With r²SCAN+rVV10 and r²SCAN, we obtain for Ba2SnTe2S2 (P21/m, #11) an electron Fröhlich coupling constant of 1.79, a polaronic binding energy of a conduction electron of 30 meV, a m*_pol (electron) of 0.54 m_0, a Fröhlich polaron coupling constant for holes of 1.88, a polaron binding energy Ep (holes) of 33 meV and a polaron effective mass mp* (holes) of 0.84 m_0.

Calculations on Sr5Al2As6 (Pbam, #55) with r²SCAN+rVV10 and r²SCAN yield an electron Fröhlich coupling constant of 0.732, a polaronic binding energy of a conduction electron of 18 meV, a m*_pol (electron) of 0.42 m_0, a Fröhlich polaron coupling constant for holes of 1.13, a polaron binding energy Ep (holes) of 27 meV and a polaron effective mass mp* (holes) of 0.80 m_0.

With r²SCAN, we obtain for RhAs2 (P21/c, #14) an electron Fröhlich coupling constant of 0.150, a polaronic binding energy of a conduction electron of 4.7 meV, a Fröhlich polaron coupling constant for holes of 0.147, a polaron binding energy Ep (holes) of 4.5 meV, a polaron effective mass mp* (holes) of 0.48 m_0 and an average longitudinal optical (LO) phonon energy of 31 meV.

With r²SCAN, we obtain for CaLu2O4 (Pnma, #62) an electron Fröhlich coupling constant of 3.25, a polaronic binding energy of a conduction electron of 186 meV, a m*_pol (electron) of 1.6 m_0, a Fröhlich polaron coupling constant for holes of 5.77 and an average longitudinal optical (LO) phonon energy of 55 meV.

With r²SCAN, we obtain for LaYCu2O2S2 (P4mm) an electron Fröhlich coupling constant of 1.29, a polaronic binding energy of a conduction electron of 53 meV, a m*_pol (electron) of 0.53 m_0, a Fröhlich polaron coupling constant for holes of 2.20, a polaron binding energy Ep (holes) of 92 meV and a polaron effective mass mp* (holes) of 1.8 m_0.

Calculations on CaAl6(SO4)4(OH)12 (R-3m, #166) with r²SCAN+rVV10 and r²SCAN yield an electron Fröhlich coupling constant of 2.54, a polaronic binding energy of a conduction electron of 188 meV, a m*_pol (electron) of 0.85 m_0, a Fröhlich polaron coupling constant for holes of 8.20 and an average longitudinal optical (LO) phonon energy of 71 meV.

With r²SCAN, we obtain for γ-SnF2 an electron Fröhlich coupling constant of 4.17, a polaronic binding energy of a conduction electron of 166 meV, a m*_pol (electron) of 2.1 m_0, a Fröhlich polaron coupling constant for holes of 5.76 and an average longitudinal optical (LO) phonon energy of 37 meV.

With r²SCAN+rVV10 and r²SCAN, we obtain for Ag2CdGeTe2Se2 (C2, #5) an electron Fröhlich coupling constant of 0.160, a polaronic binding energy of a conduction electron of 2.9 meV, a m*_pol (electron) of 0.073 m_0 and an average longitudinal optical (LO) phonon energy of 18 meV.

With r²SCAN+rVV10 and r²SCAN, we obtain for ScAlTe3 (Ama2, #40) an electron Fröhlich coupling constant of 0.889, a polaronic binding energy of a conduction electron of 27 meV, a m*_pol (electron) of 0.83 m_0, a Fröhlich polaron coupling constant for holes of 0.605, a polaron binding energy Ep (holes) of 18 meV and a polaron effective mass mp* (holes) of 0.39 m_0.

With r²SCAN+rVV10 and r²SCAN, we obtain for Ba2MgBiSb (Cmc21, #36) an electron Fröhlich coupling constant of 0.783, a polaronic binding energy of a conduction electron of 13 meV, a m*_pol (electron) of 0.41 m_0, a Fröhlich polaron coupling constant for holes of 0.813, a polaron binding energy Ep (holes) of 14 meV and a polaron effective mass mp* (holes) of 0.47 m_0.

Calculations on K2AuSb (Cmcm) with r²SCAN+rVV10 and r²SCAN yield an electron Fröhlich coupling constant of 1.25, a polaronic binding energy of a conduction electron of 17 meV, a m*_pol (electron) of 0.42 m_0, a Fröhlich polaron coupling constant for holes of 2.17, a polaron binding energy Ep (holes) of 29 meV and a polaron effective mass mp* (holes) of 1.8 m_0.

With r²SCAN+rVV10 and r²SCAN, we obtain for ordered Sb2Se1.5S1.5 (P21/m, #11) an electron Fröhlich coupling constant of 1.46, a polaronic binding energy of a conduction electron of 31 meV, a Fröhlich polaron coupling constant for holes of 1.60, a polaron binding energy Ep (holes) of 36 meV, a polaron effective mass mp* (holes) of 1.3 m_0 and an average longitudinal optical (LO) phonon energy of 22 meV.

With r²SCAN, we obtain for β-Li2BeSiO4 an electron Fröhlich coupling constant of 1.83, a polaronic binding energy of a conduction electron of 200 meV, a m*_pol (electron) of 0.81 m_0, a Fröhlich polaron coupling constant for holes of 4.78, a polaron binding energy Ep (holes) of 547 meV and an average longitudinal optical (LO) phonon energy of 106 meV.

Calculations on Mg6PdO8 (Fm-3m) with r²SCAN yield an electron Fröhlich coupling constant of 2.04, a polaronic binding energy of a conduction electron of 161 meV, a m*_pol (electron) of 1.3 m_0, a Fröhlich polaron coupling constant for holes of 6.65 and an average longitudinal optical (LO) phonon energy of 77 meV.

With r²SCAN, we obtain for Li16Ta2ON8 (R-3) an electron Fröhlich coupling constant of 1.60, a polaronic binding energy of a conduction electron of 124 meV, a m*_pol (electron) of 1.1 m_0 and an average longitudinal optical (LO) phonon energy of 76 meV.

Calculations on BeCdSn2As4 (I-4, #82) with r²SCAN+rVV10 and r²SCAN yield an electron Fröhlich coupling constant of 0.060, a polaronic binding energy of a conduction electron of 1.7 meV, a m*_pol (electron) of 0.052 m_0, a Fröhlich polaron coupling constant for holes of 0.135 and a polaron binding energy Ep (holes) of 3.7 meV.